Computed values

With HSE06, we obtain for Sn2GeSi2 [R-3m] a volume of the unit cell (hexagonal axes, 30 atoms) of 784.8 Å³ and a volume per atom of 26.16 Å³.

Calculations on RbHf₅N₆ [R-3m, no. 166] with r²SCAN yield a unit cell volume (hexagonal axes) of 466.6 Å³ and a number of formula units Z of 3.

With PBEsol, we obtain for K₂NiO₂ [I4/mmm, no. 139] a cell volume V (Z = 2) of 193.5 Å³.

With GFN1-xTB (tight binding), we obtain for Ga₃AlN₄ [P3m1, no. 156] a unit cell volume of 102.5 Å³, a number of atoms in the cell of 8 and a volume per atom of 12.82 Å³.

With HSE06, we obtain for NaTaB2O6 [Cm] a conventional cell volume (20 atoms) of 265.4 Å³.

Calculations on SrCuGe [P6₃/mmc, no. 194] with BEEF-vdW yield a unit cell volume (6 atoms) of 146.5 Å³.

With r2SCAN+rVV10, we obtain for Rb₂CuCl₄ [Cmce, no. 64] a unit cell volume of 770.3 Å³ and a number of formula units Z of 4.

With AM05, we obtain for TaPtNi₂ [P4/mmm, no. 123] a unit cell volume of 52.41 Å³, a number of formula units Z of 1 and a volume per atom of 13.10 Å³.

With PBEsol, we obtain for La₃BN [Cmcm, no. 63] a unit cell volume of 426.8 Å³ and a number of formula units Z of 4.

Calculations on Y₃MgWRh₄ [I4mm, no. 107] with r²SCAN yield a volume of the unit cell of 336.1 Å³ and a number of formula units Z of 2.

Calculations on Cd2Mg5S7 [R3m] with PBEsol yield a volume of the conventional unit cell (hexagonal axes, 42 atoms) of 973.1 Å³.

With r2SCAN+D3(BJ), we obtain for BiPTe₃ [R3m, no. 160] a conventional cell volume (hexagonal axes) of 450.2 Å³, a number of atoms in the cell of 15 and a volume per atom of 30.02 Å³.